Calculated properties

r2SCAN+rVV10 with HSE06 band edges run on tetragonal HfO2 (101) on top of trigonal Ge2Sb2Te5 (0001) finished: valence band offset (film relative to the substrate) = -3.38 eV, conduction band offset (film relative to the substrate) = 2.59 eV
r2SCAN+rVV10 with HSE06 band edges run on hexagonal CdBr2 (0001) [4H polytype] on top of tetragonal PtS (100), coincidence cell 2 finished: valence band offset (film relative to the substrate) = -3.53 eV, conduction band offset (film relative to the substrate) = -1.21 eV
r2SCAN+rVV10 with HSE06 band edges run on Pnma MoO3(100) on Fd-3m ZnAl2S4(111) finished: valence band offset (film relative to the substrate) = -2.96 eV, conduction band offset (film relative to the substrate) = -3.17 eV
r2SCAN+rVV10 with HSE06 band edges run on trigonal GeO2 (10-11) on top of cubic RuSi (100) finished: valence band offset (film relative to the substrate) = -3.43 eV, conduction band offset (film relative to the substrate) = 1.31 eV
r2SCAN+rVV10 with HSE06 band edges run on cubic SrTiO3 (100) on top of cubic BaO (100), coincidence cell 2 finished: valence band offset (film relative to the substrate) = -0.604 eV, conduction band offset (film relative to the substrate) = -0.496 eV
r2SCAN+rVV10 run on cubic AlAs (110) on top of cubic ZnSe (110) finished: valence band offset (film relative to the substrate) = 0.49 eV [experiment: the interface of ZnSe with AlAs: valence band offset = 0.4 eV (AlAs's edge is the higher)]
r2SCAN+rVV10 with HSE06 band edges run on cubic CdSe (110) on top of cubic Cu2O (110), coincidence cell 2 finished: valence band offset (film relative to the substrate) = -0.708 eV, conduction band offset (film relative to the substrate) = -1.27 eV
r2SCAN+rVV10 with HSE06 band edges run on tetragonal Ga2AsP (100) [zincblende (110)] on top of tetragonal InGaP2 (100) [zincblende (110)] (remark: not checked against measurements) finished: valence band offset (film relative to the substrate) = 0.19 eV, conduction band offset (film relative to the substrate) = 0.17 eV
r2SCAN+rVV10 with HSE06 band edges run on tetragonal BaSe3 (001) on top of monoclinic BiVO4 (010) finished: valence band offset (film relative to the substrate) = 1.68 eV, conduction band offset (film relative to the substrate) = 0.401 eV
r2SCAN+rVV10 with HSE06 band edges run on cubic Na2S (110) on top of cubic BaS (100) finished: valence band offset (film relative to the substrate) = -0.0986 eV, conduction band offset (film relative to the substrate) = 0.422 eV
r2SCAN+rVV10 with HSE06 band edges run on rhombohedral RbNdO2 (0001) on top of hexagonal MoS2 (0001) (remark: 4f levels left out) finished: valence band offset (film relative to the substrate) = 0.452 eV, conduction band offset (film relative to the substrate) = 3.80 eV
r2SCAN+rVV10 with HSE06 band edges run on cubic TlBr (100) on top of tetragonal Cu2CdSiTe4 (001) finished: valence band offset (film relative to the substrate) = -0.35 eV
r2SCAN+rVV10 with HSE06 band edges run on TiO2 (100) (P4_2/mnm) on top of cubic ZnSe2 (100) finished: valence band offset (film relative to the substrate) = -2.52 eV, conduction band offset (film relative to the substrate) = -0.80 eV
r2SCAN+rVV10 with HSE06 band edges run on cubic CaSe (100) on top of tetragonal CuInSe2 (110) finished: valence band offset (film relative to the substrate) = -0.382 eV, conduction band offset (film relative to the substrate) = 1.72 eV
r2SCAN+rVV10 with HSE06 band edges run on cubic Mg3NF3 (100) on top of cubic NiO (100) finished: valence band offset (film relative to the substrate) = 0.06 eV, conduction band offset (film relative to the substrate) = 0.91 eV
r2SCAN+rVV10 with HSE06 band edges run on tetragonal ZrGeO4 (001) on top of rhombohedral AgInO2 (01-12) finished: valence band offset (film relative to the substrate) = -1.20 eV, conduction band offset (film relative to the substrate) = 3.01 eV
r2SCAN+rVV10 with HSE06 band edges run on rhombohedral LaCuO2 (11-20) on top of tetragonal BaCu2O2 (112) finished: valence band offset (film relative to the substrate) = -0.672 eV, conduction band offset (film relative to the substrate) = 0.561 eV
r2SCAN+rVV10 with dielectric-dependent hybrid r2SCAN band edges run on tetragonal InGaSb2 (112) [zincblende (110)] on top of tetragonal AgGaTe2 (110), coincidence cell 2 (remark: not checked against measurements) finished: valence band offset (film relative to the substrate) = 0.64 eV, conduction band offset (film relative to the substrate) = -0.46 eV
r2SCAN+rVV10 with HSE06 band edges run on orthorhombic Zn2SnO4 (001) [spinel (100)] on top of orthorhombic V2MoO8 (010) finished: valence band offset (film relative to the substrate) = 0.193 eV, conduction band offset (film relative to the substrate) = 1.06 eV
r2SCAN+rVV10 with HSE06 band edges run on I41/a HfGeO4(001) on Pca21 HfO2(100) finished: valence band offset (film relative to the substrate) = -0.496 eV, conduction band offset (film relative to the substrate) = -0.294 eV
r2SCAN+rVV10 with HSE06 band edges run on orthorhombic GeS (100) on top of trigonal PtS2 (0001) finished: valence band offset (film relative to the substrate) = 0.48 eV, conduction band offset (film relative to the substrate) = 0.97 eV
r2SCAN+rVV10 with HSE06 band edges run on tetragonal BaTiO3 (110) on top of cubic SrCl2 (110) finished: valence band offset (film relative to the substrate) = 1.57 eV, conduction band offset (film relative to the substrate) = -1.79 eV
r2SCAN+rVV10 with HSE06 band edges run on cubic BaO (100) on top of cubic GaP (100) finished: valence band offset (film relative to the substrate) = -1.78 eV, conduction band offset (film relative to the substrate) = -0.76 eV
r2SCAN+rVV10 with HSE06 band edges run on R-3c Ga2O3(10-11) on P42/mnm GeO2(101) finished: valence band offset (film relative to the substrate) = -0.952 eV, conduction band offset (film relative to the substrate) = -0.0671 eV
r2SCAN+rVV10 with HSE06 band edges run on cubic NaCl (100) on top of orthorhombic Sr3Sn2O7 (100) finished: valence band offset (film relative to the substrate) = -1.01 eV, conduction band offset (film relative to the substrate) = 1.55 eV
r2SCAN+rVV10 with HSE06 band edges run on cubic BaF2 (111) on top of cubic GaSb (111)A, coincidence cell 2 finished: valence band offset (film relative to the substrate) = -6.07 eV, conduction band offset (film relative to the substrate) = 2.15 eV
r2SCAN+rVV10 with HSE06 band edges run on tetragonal CdZnTe2 (100) [zincblende (110)] on top of tetragonal HgCdTe2 (001) [zincblende (100)] finished: valence band offset (film relative to the substrate) = -0.08 eV, conduction band offset (film relative to the substrate) = 1.01 eV
r2SCAN+rVV10 with HSE06 band edges run on orthorhombic GdGaO3 (001) on top of cubic PrN (100) (remark: 4f levels left out) finished: valence band offset (film relative to the substrate) = -3.34 eV, conduction band offset (film relative to the substrate) = 2.07 eV
r2SCAN+rVV10 with HSE06 band edges run on rhombohedral Sb2Te3 (0001) on top of hexagonal MoTe2 (0001) finished: valence band offset (film relative to the substrate) = 0.506 eV, conduction band offset (film relative to the substrate) = -0.491 eV
r2SCAN+rVV10 with HSE06 band edges run on P21/c NdCuS2(110) on R-3m SrCN2(01-12) (remark: 4f levels left out) finished: valence band offset (film relative to the substrate) = 1.05 eV, conduction band offset (film relative to the substrate) = -1.28 eV
r2SCAN+rVV10 with HSE06 band edges run on tetragonal AlInP2 (100) [zincblende (110)] on top of cubic PbS (100) finished: valence band offset (film relative to the substrate) = -0.486 eV, conduction band offset (film relative to the substrate) = 1.26 eV
r2SCAN+rVV10 with HSE06 band edges run on rhombohedral Bi2Se3 (0001) on top of trigonal La2O2Se (0001) finished: valence band offset (film relative to the substrate) = -0.77 eV